{"compound": "La₂Rh₃Sn₅", "space_group": "Ibam", "method": "r²SCAN", "remark": "without LO-TO splitting", "top optical phonon [cm⁻¹]": 226}
{"compound": "HfZrSe2Te2", "space_group": "Cm", "system": "+1.5% biaxial strain in the (100) plane", "method": "r²SCAN+D3(BJ)", "remark": "without LO-TO splitting", "top optical phonon [cm⁻¹]": 221}
{"compound": "In(O₂)F₄", "space_group": "C2/m", "method": "r²SCAN+rVV10", "remark": "has imaginary modes; without LO-TO splitting", "top optical phonon [cm⁻¹]": 1794}
{"compound": "RbLaSnS₄", "space_group": "P2₁/m", "method": "r²SCAN+rVV10", "remark": "has imaginary modes; without LO-TO splitting", "top optical phonon [cm⁻¹]": 386}
{"compound": "Na2Ga2S3Se", "space_group": "C2", "method": "PET-OMAD-S (machine-learned potential)", "remark": "without LO-TO splitting", "top optical phonon [cm⁻¹]": 360}
{"compound": "Ag₅Cu₃", "space_group": "P4/mmm", "system": "uniaxially strained by -0.75% along [110]", "method": "PET-OMat-S (machine-learned potential)", "remark": "without LO-TO splitting", "top optical phonon [cm⁻¹]": 212}
{"compound": "LaCu₂Si₃", "space_group": "P6/mmm", "method": "SG4", "remark": "without LO-TO splitting", "top optical phonon [cm⁻¹]": 374}
{"compound": "Ga₂SiO₄F₂", "space_group": "Pnma", "method": "r²SCAN", "remark": "without LO-TO splitting", "top optical phonon [cm⁻¹]": 975}